Calculated properties

Task: estimate the r²SCAN result for hexagonal Nb6MnGa2 in P-62m.
Answer: reflectivity (450 nm) 55 %, reflectivity (550 nm) 55 %, reflectivity (633 nm) 57 % and reflectivity (650 nm) 58 %

Task: estimate the r²SCAN+rVV10 result for Cs2LiLaAt6 in Fm-3m.
Answer: average atomic basin volume of cesium from Bader analysis 45.6 Å^3, average atomic basin volume of lithium from Bader analysis 4.1 Å^3, average atomic basin volume of lanthanum from Bader analysis 23.3 Å^3 and average atomic basin volume of astatine from Bader analysis 59.6 Å^3

Q: What does r²SCAN + spin-orbit coupling give for conduction-band electrons in hexagonal SrGaAsO in P63mc?
A: The maximum S²σ/τ at room temperature is 12 ×10¹⁰ W/(m K² s), the maximum S²σ/τ at 600 K is 43 ×10¹⁰ W/(m K² s) and the maximum S²σ/τ at 900 K is 83 ×10¹⁰ W/(m K² s).

Task: estimate the r²SCAN result for a (001)-oriented orthorhombic EuAuIn4 surface in Cmcm (top layer a half-occupied layer of In, then In and EuAuIn).
Answer: azimuthally averaged tensile surface stress 0.7 N/m

Q: What does r²SCAN give for orthorhombic Pt5Cu2Si in Pbam?
A: The DOS(E_F) is 0.56 per eV per atom.

Task: estimate the HSE06 result for perovskite DyGaO3 (remark: 4f levels left out).
Answer: theoretical direct band gap 5.83 eV

Task: estimate the GLLB-SC result for orthorhombic TiSi3C4 in Amm2.
Answer: theoretical E_g 2.60 eV

Q: What does r²SCAN give for cubic Au2AgSn in Fm-3m?
A: The N(E_F) including spin-orbit coupling is 0.23 per eV per atom.